HfO<sub>6</sub>PbSc<sub>2</sub> [R3, no. 146] / GGA-PBEsol / unit cell volume (hexagonal axes, 30 atoms): 385.1 Å³
Ca<sub>2</sub>O<sub>6</sub>Rb<sub>3</sub>Rh [C2/m, no. 12] / r²SCAN / unit cell volume (24 atoms): 376.1 Å³ / volume per atom: 15.67 Å³
Al<sub>2</sub>Co<sub>3</sub>Ni [Cm, no. 8] / GGA-PBEsol / unit cell volume: 134.8 Å³ / number of formula units Z: 2
AgScSe<sub>4</sub>Si [I-4, no. 82] / PET-OMAD-S (machine-learned potential) / unit cell volume (Z = 2): 347.2 Å³
AsLiO<sub>4</sub>Zn [I-4, no. 82] / GGA-PBEsol / unit cell volume: 181.1 Å³ / number of atoms in the cell: 14
O<sub>6</sub>Pb<sub>2</sub>TiZr [P4/mmm, no. 123] / GGA-PBE / unit cell volume: 136.5 Å³ / number of formula units Z: 1
CuPd<sub>3</sub> [I4/mmm, no. 139] / MACE-MPA-0 (machine-learned potential) / unit cell volume (Z = 2): 117.7 Å³
Ga<sub>2</sub>SSe [P-3m1, no. 164] / r2SCAN+D4 / unit cell volume: 185.0 Å³ / number of atoms in the cell: 8 / volume per atom: 23.13 Å³